Calculated properties

When V_Ir in MgTa2Ir3Sb3 [No. 9] (Wyck. 4a, frac. coords. 0.36 0.41 0.11, most defect-favoring growth limit) is calculated with r2SCAN with HSE06 band edges, the formation energy with Fermi level in mid gap is 1.59 eV.

We ran PBEsol+DMFT on Sc2NiAg [No. 225] and found that its calculated band gap is 0.0 eV.

We ran r2SCAN+rVV10 shifted to the HSE06 gap on RbNp2Cl7 [No. 65] and found that its onset of direct absorption at 1 per μm is 3.58 eV, its calculated onset above band gap is 0.05 eV, its direct absorption at 589 nm is 0.00 per μm and its efficiency of an ideal solar cell 0.5 μm thick by direct absorption is 0.9 %.

We ran r²SCAN on Sr3AgAl3Ge2 [No. 189] and found that its elastic constant (C11) is 86.3 GPa, its elastic constant (C12) is 32.9 GPa, its elastic constant (C13) is 31.4 GPa, its elastic constant (C33) is 120 GPa and its elastic constant (C44) is 53.7 GPa.